Simulation summary

Sb2Se2S (P63mc) was studied in r2SCAN+rVV10, where its net spin moment equals 0.00 μB/atom. A (310) slab of SnBeTl$_2$Te$_4$ (I-42m) was studied in r2SCAN+rVV10, where its surface energy per unit area equals 0.39 J/m^2.